Simulation summary

[SCAN+rVV10] paratellurite (tellurium dioxide), under biaxial strain of +1% in the (001) plane: hole mass (harmonic mean over directions) = 3.197 m_e, median energy of the optical transitions = 6.226 eV, energy relative to the unstrained cell = 0.638 meV/atom, mean in-plane stress, positive in tension = 1.045 GPa
[DFT-PBEsol] MgTiCuZn (space group F-43m), at 10 GPa (remark: without LO-TO splitting): top optical phonon = 330 cm⁻¹
[r2SCAN+rVV10] C₁₁H₈BrNO₃ (space group P1̄, No. 2): mean Bader charge (C) = 0.37 e, mean Bader charge (H) = 0.11 e, mean Bader charge (O) = -1.17 e, mean Bader charge (N) = -1.24 e, mean Bader charge (Br) = -0.15 e
[DFT-r2SCAN] Cs₂CuSe₂O₆ (space group C2/m, No. 12): net moment = 0.0 μB per atom